DFT results

crystal	symmetry	method	DOS at the Fermi level [per eV per atom]
HfIrAl	Pnma	r²SCAN	0.44